Q: What does HSEsol give for monoclinic Ga2SeS2 (Cc)?
A: The unit-cell volume (20 atoms) is 446.4 Å³.

Q: What does PBEsol give for tetragonal lead tin selenide Pb3SnSe4 (I-42m)?
A: The unit cell volume (16 atoms) is 474.6 Å³.

Q: What does r2SCAN+rVV10 give for Ge2WSe7 (P1)?
A: The unit cell volume (Z = 4) is 1041 Å³ and the volume per atom is 26.03 Å³.

Q: What does r2SCAN+rVV10 give for orthorhombic Sn4Sb2AsSe (Fmm2)?
A: The cell volume (Z = 4) is 869.1 Å³.

Task: estimate the r2SCAN result for orthorhombic lanthanum sulfide iodide (LaSI) (Pbca).
Answer: unit-cell volume (Z = 8) 779.5 Å³

Task: estimate the r2SCAN+rVV10 result for rhombohedral strontium tin arsenide SrSn3As4 (R-3m).
Answer: unit cell volume (hexagonal axes) 595.2 Å³, number of formula units Z 3 and volume per atom 24.80 Å³

Q: What does r2SCAN give for MgRu16Zn2Si (C2/m)?
A: The cell volume V (Z = 4) is 1110 Å³.

Task: estimate the PBEsol result for AgBO2 (I-42d).
Answer: cell volume V 146.1 Å³ and number of formula units Z 4